Crystal, Symmetry, Functional, Result
Sr8P2N3, C2/m, r²SCAN+rVV10, P local moment 0.04 μ_B
TiVMoMn, F-43m, r²SCAN, Ti local moment -0.29 μ_B; V local moment -1.34 μ_B; Mo local moment 0.52 μ_B; Mn local moment 2.81 μ_B
FeRhPdCu, F-43m, r²SCAN, Fe local moment 3.42 μ_B; Rh local moment 0.76 μ_B; Pd local moment 0.34 μ_B
fenaksite (KNaFeSi4O10), -, r²SCAN+U, Fe local moment 3.40 μ_B
Ni3Pt4Sn, I4/mmm, r²SCAN, Pt local moment 0.23 μ_B
Ag2CuCl6, P21/c, r²SCAN+U+rVV10, Cu local moment 0.59 μ_B
Cs3CaV2O8, C2/m, r²SCAN, V local moment -0.06 μ_B
EuAlTeO6, P312, r²SCAN, Eu local moment 5.97 μ_B
Na3Pu2F8, Cmmm, r²SCAN+U, Pu local moment 4.82 μ_B
KMgMoF6, Imma, r²SCAN+U, Mo local moment 1.74 μ_B
RbCuAuCl6, P1, r²SCAN+rVV10, Cu local moment 0.56 μ_B
Ni2IrB, Cmcm, r²SCAN, Ni local moment 0.25 μ_B; Ir local moment 0.19 μ_B
PuBr4, C2/m, r²SCAN+rVV10, Pu local moment 4.03 μ_B